Computed values

1. monoclinic Rb2Ag2PuS4 (C2/m, #12): r2SCAN+rVV10 shifted to the HSE06 gap calculated E_onset − E_g 0.28 eV, direct-transition absorption onset at α = 10 × 10⁴ cm⁻¹ 1.62 eV, α_direct at λ = 589 nm 12 per μm, ideal solar conversion efficiency of a 0.5 micron thick PV cell without phonon-assisted absorption 24.9 %
2. tetragonal Tl2HgVCl6 (I4/m, #87): r2SCAN+U+rVV10 shifted to the HSE06 gap calculated E_onset − E_g 0.27 eV, direct-transition absorption onset at α = 10 × 10⁴ cm⁻¹ 2.41 eV, α_direct at λ = 589 nm 1.3 per μm, ideal solar conversion efficiency of a 0.5 micron thick PV cell without phonon-assisted absorption 13.4 %
3. monoclinic MgNbF6 (C2/m, #12): r2SCAN shifted to the HSE06 gap calculated E_onset − E_g 0.06 eV, direct-transition absorption onset at α = 10 × 10⁴ cm⁻¹ 8.02 eV, α_direct at λ = 589 nm 0.00 per μm, ideal solar conversion efficiency of a 0.5 micron thick PV cell without phonon-assisted absorption 3.3 %
4. Ca2ZnIrO6 (C2/m): r2SCAN shifted to the HSE06 gap calculated E_onset − E_g 0.25 eV, direct-transition absorption onset at α = 10 × 10⁴ cm⁻¹ 2.17 eV, α_direct at λ = 589 nm 5.2 per μm, ideal solar conversion efficiency of a 0.5 micron thick PV cell without phonon-assisted absorption 20.0 %
5. NaPb2LaS4 (I4/mmm): r2SCAN shifted to the HSE06 gap+SOC calculated E_onset − E_g 0.12 eV, direct-transition absorption onset at α = 10 × 10⁴ cm⁻¹ 1.73 eV, α_direct at λ = 589 nm 20 per μm, ideal solar conversion efficiency of a 0.5 micron thick PV cell without phonon-assisted absorption 19.4 %
6. SrAu2GeSe4 (I222): r2SCAN+rVV10 shifted to the HSE06 gap calculated E_onset − E_g 1.07 eV, direct-transition absorption onset at α = 10 × 10⁴ cm⁻¹ 2.62 eV, α_direct at λ = 589 nm 0.68 per μm, ideal solar conversion efficiency of a 0.5 micron thick PV cell without phonon-assisted absorption 12.4 %
7. TlMnGe2Br8 (P-1): r2SCAN+U+rVV10 shifted to the HSE06 gap calculated E_onset − E_g 0.13 eV, direct-transition absorption onset at α = 10 × 10⁴ cm⁻¹ 1.21 eV, α_direct at λ = 589 nm 7.1 per μm, ideal solar conversion efficiency of a 0.5 micron thick PV cell without phonon-assisted absorption 24.5 %
8. brannerite-type MnV2O6 (C2/m, #12): r2SCAN+U shifted to the HSE06 gap calculated E_onset − E_g 0.17 eV, direct-transition absorption onset at α = 10 × 10⁴ cm⁻¹ 2.87 eV, α_direct at λ = 589 nm 0.00 per μm, ideal solar conversion efficiency of a 0.5 micron thick PV cell without phonon-assisted absorption 13.8 %
9. monoclinic Tl3Ca2USe6 (C2/m, #12): r2SCAN+rVV10 shifted to the HSE06 gap calculated E_onset − E_g 0.23 eV, direct-transition absorption onset at α = 10 × 10⁴ cm⁻¹ 2.55 eV, α_direct at λ = 589 nm 4.3 per μm, ideal solar conversion efficiency of a 0.5 micron thick PV cell without phonon-assisted absorption 22.0 %
10. orthorhombic PbGa2Br4 (Cmmm, #65): r2SCAN+rVV10 shifted to the HSE06 gap calculated E_onset − E_g 0.17 eV, direct-transition absorption onset at α = 10 × 10⁴ cm⁻¹ 3.24 eV, α_direct at λ = 589 nm 1.5 per μm, ideal solar conversion efficiency of a 0.5 micron thick PV cell without phonon-assisted absorption 20.0 %
11. Ag15Nb2V3S20 (P-42m): r2SCAN+rVV10 shifted to the HSE06 gap calculated E_onset − E_g 0.39 eV, direct-transition absorption onset at α = 10 × 10⁴ cm⁻¹ 2.55 eV, α_direct at λ = 589 nm 0.13 per μm, ideal solar conversion efficiency of a 0.5 micron thick PV cell without phonon-assisted absorption 15.6 %
12. tetragonal CaYbH2Cl2 (P4mm, #99): r2SCAN shifted to the HSE06 gap+SOC calculated E_onset − E_g 0.03 eV, direct-transition absorption onset at α = 10 × 10⁴ cm⁻¹ 2.51 eV, α_direct at λ = 589 nm 0.00 per μm, ideal solar conversion efficiency of a 0.5 micron thick PV cell without phonon-assisted absorption 16.9 %
13. tetragonal OsBeSi (I4mm, #107): r2SCAN shifted to the HSE06 gap calculated E_onset − E_g 1.43 eV, direct-transition absorption onset at α = 10 × 10⁴ cm⁻¹ 2.84 eV, α_direct at λ = 589 nm 0.00 per μm, ideal solar conversion efficiency of a 0.5 micron thick PV cell without phonon-assisted absorption 4.2 %
14. orthorhombic CdSnAsP (I212121, #24): r2SCAN+rVV10 shifted to the HSE06 gap calculated E_onset − E_g 0.10 eV, direct-transition absorption onset at α = 10 × 10⁴ cm⁻¹ 2.03 eV, α_direct at λ = 589 nm 12 per μm, ideal solar conversion efficiency of a 0.5 micron thick PV cell without phonon-assisted absorption 22.3 %
15. orthorhombic SrCeCuSeS2 (Cmcm, #63): r2SCAN shifted to the HSE06 gap calculated E_onset − E_g 0.55 eV, direct-transition absorption onset at α = 10 × 10⁴ cm⁻¹ 4.07 eV, α_direct at λ = 589 nm 0.00 per μm, ideal solar conversion efficiency of a 0.5 micron thick PV cell without phonon-assisted absorption 4.2 %
16. FePS (P21/c): r2SCAN shifted to the HSE06 gap calculated E_onset − E_g 0.40 eV, direct-transition absorption onset at α = 10 × 10⁴ cm⁻¹ 1.71 eV, α_direct at λ = 589 nm 13 per μm, ideal solar conversion efficiency of a 0.5 micron thick PV cell without phonon-assisted absorption 21.1 %
17. rhombohedral SrCdBiI (R-3m, #166): r2SCAN+rVV10 shifted to the HSE06 gap calculated E_onset − E_g 0.57 eV, direct-transition absorption onset at α = 10 × 10⁴ cm⁻¹ 2.00 eV, α_direct at λ = 589 nm 10 per μm, ideal solar conversion efficiency of a 0.5 micron thick PV cell without phonon-assisted absorption 7.2 %
18. tetragonal K2BiAlTe4 (I-42m, #121): r2SCAN+rVV10 shifted to the HSE06 gap calculated E_onset − E_g 0.72 eV, direct-transition absorption onset at α = 10 × 10⁴ cm⁻¹ 1.99 eV, α_direct at λ = 589 nm 22 per μm, ideal solar conversion efficiency of a 0.5 micron thick PV cell without phonon-assisted absorption 13.5 %
19. rhombohedral KCeTe2 (R-3m, #166): r2SCAN+rVV10 shifted to the HSE06 gap calculated E_onset − E_g 0.74 eV, direct-transition absorption onset at α = 10 × 10⁴ cm⁻¹ 3.66 eV, α_direct at λ = 589 nm 0.00 per μm, ideal solar conversion efficiency of a 0.5 micron thick PV cell without phonon-assisted absorption 6.3 %
20. monoclinic Rb2PmPuTe4 (P2/m, #10): r2SCAN+rVV10 shifted to the HSE06 gap (remark: 4f levels left out) calculated E_onset − E_g 0.19 eV, direct-transition absorption onset at α = 10 × 10⁴ cm⁻¹ 2.77 eV, α_direct at λ = 589 nm 1.0 per μm, ideal solar conversion efficiency of a 0.5 micron thick PV cell without phonon-assisted absorption 18.9 %
21. monoclinic Na2BaPuCl8 (P2/m, #10): r2SCAN+rVV10 shifted to the HSE06 gap calculated E_onset − E_g 0.58 eV, direct-transition absorption onset at α = 10 × 10⁴ cm⁻¹ 2.68 eV, α_direct at λ = 589 nm 1.0 per μm, ideal solar conversion efficiency of a 0.5 micron thick PV cell without phonon-assisted absorption 16.5 %
22. tetragonal RbPdPS4 (I4/mcm, #140): r2SCAN+rVV10 shifted to the HSE06 gap calculated E_onset − E_g 0.62 eV, direct-transition absorption onset at α = 10 × 10⁴ cm⁻¹ 3.36 eV, α_direct at λ = 589 nm 0.00 per μm, ideal solar conversion efficiency of a 0.5 micron thick PV cell without phonon-assisted absorption 2.7 %
23. orthorhombic Y2CrS4 (Pca21, #29): r2SCAN shifted to the HSE06 gap calculated E_onset − E_g 0.30 eV, direct-transition absorption onset at α = 10 × 10⁴ cm⁻¹ 1.89 eV, α_direct at λ = 589 nm 19 per μm, ideal solar conversion efficiency of a 0.5 micron thick PV cell without phonon-assisted absorption 25.5 %
24. monoclinic Tl2Ba2S3 (C2/m, #12): r2SCAN+rVV10 shifted to the HSE06 gap calculated E_onset − E_g 0.27 eV, direct-transition absorption onset at α = 10 × 10⁴ cm⁻¹ 2.62 eV, α_direct at λ = 589 nm 0.00 per μm, ideal solar conversion efficiency of a 0.5 micron thick PV cell without phonon-assisted absorption 16.0 %